DFT results

Calculations on MnCu2Ga [P4/mmm] with BLYP (remark: not the ground state) yield a calculated band gap of 0.00 eV.
Calculations on the N-ended Ta2N (11−21)/Mo (110) interface with r2SCAN+rVV10 yield a work of separation of 3.78 J/m², a work of adhesion (at most twice the metal's surface energy) of 3.78 J/m², a contact angle of 83.0 degrees and a spacing of 1.47 Å.
Calculations on PbPdF5 [C2/c, #15] with r2SCAN shifted to the HSE06 gap yield a refractive index at 589 nm (along b) of 1.87, a refractive index at 589 nm (nearly perpendicular to the bc plane) of 1.89 and a refractive index at 589 nm (at 3° from c) of 2.78.
With r2SCAN+rVV10 with HSE06 band edges, we obtain for a boron-site vacancy (VB) in BiSnBS4 [P2_1, #4] (in the growth that favours it most) a formation energy with Fermi level at valence band top (charge +1) of 0.94 eV, a formation energy with Fermi level at valence band top (charge 0) of 2.21 eV, a formation energy with Fermi level at valence band top (charge -1) of 2.43 eV and a formation energy with Fermi level at valence band top (charge -3) of 4.62 eV.
Calculations on In2AlN3 [Cmc2_1, #36] with GW (G₀W₀@r2SCAN) yield a calculated least direct gap of 2.20 eV, a quasiparticle weight at valence top of 0.76, a quasiparticle weight at conduction bottom of 0.80, a calculated band gap with spin-orbit coupling of 2.20 eV and a calculated least direct gap with spin-orbit coupling of 2.20 eV.
Calculations on Gd6IrO12(0001) [R-3, #148] (3 O termination above 3 O and 3 Gd, from the bulk band edges) with r²SCAN yield a surface electron affinity of 4.87 eV.
With HSE06, we obtain for Li4B9S9 [P-1] a calculated least direct gap of 3.68 eV and a calculated band gap with spin-orbit coupling of 3.66 eV.
Calculations on a strontium dopant on a cesium site (SrCs) in CsSbF4 [Pbam, #55] (site 4h at 0.14 0.76 0.5) with HSE06 yield a transition level above valence band (+1/-1) of 4.27 eV and a transition level below conduction band (+1/-1) of 1.57 eV.
With r2SCAN+U, we obtain for K4U3PuO12 [C2/m, #12] a calculated band gap with spin-orbit coupling of 1.11 eV.
With r²SCAN, we obtain for ordered Ga0.2Al0.8Sb [I-4, #82] a volume of 29.3 Å³/atom.
Calculations on Sr6N2Te3 [I4/mmm, #139] (at 300 K) with r2SCAN+rVV10 yield a lattice thermal conductivity (a) of 2.5 W/(m K), a lattice thermal conductivity (b) of 2.5 W/(m K) and a lattice thermal conductivity (c) of 1.3 W/(m K).
With r²SCAN, we obtain for YNiGe2 [Cmcm, #63] a rms displacement at 298 K (Y, a) of 0.078 Å, a rms displacement at 298 K (Y, b) of 0.087 Å, a rms displacement at 298 K (Y, c) of 0.082 Å, a rms displacement at 298 K (Ni, a) of 0.085 Å, a rms displacement at 298 K (Ni, b) of 0.080 Å and a rms displacement at 298 K (Ni, c) of 0.084 Å.